First-principles data

Calculations on Ni2BaAsSb (No. 107) with DFT-PBEsol yield a volume of the conventional unit cell (Z = 2) of 209.3 Å³.
Calculations on Fe2CoSiO6 (No. 146) with r2SCAN+U yield a volume of the conventional unit cell (hexagonal axes, Z = 3) of 283.2 Å³ and a volume per atom of 9.440 Å³.
Calculations on PtSnS3Se (No. 8) with r2SCAN+rVV10 yield a volume of the conventional unit cell of 267.2 Å³ and a number of atoms in the cell of 12.
With HISS, we obtain for Ga3InAs4 (No. 25) a volume of the conventional unit cell of 189.7 Å³ and a number of formula units Z of 1.
Calculations on MgSr2O2Te (No. 123) with r2SCAN+rVV10 yield a volume of the conventional unit cell (Z = 1) of 116.2 Å³ and a volume per atom of 19.36 Å³.
With LAK, we obtain for B11 TiAu (P4/nmm) a volume of the conventional unit cell of 70.44 Å³ and a number of atoms in the cell of 4.
With DFT-PBEsol, we obtain for RuHfPb2O6 (No. 225) a volume of the conventional unit cell of 516.5 Å³ and a number of atoms in the cell of 40.
Calculations on Cs3As2Cl9 (P-3m1) with DFT-HSE06 yield a volume of the conventional unit cell of 451.2 Å³ and a number of formula units Z of 1.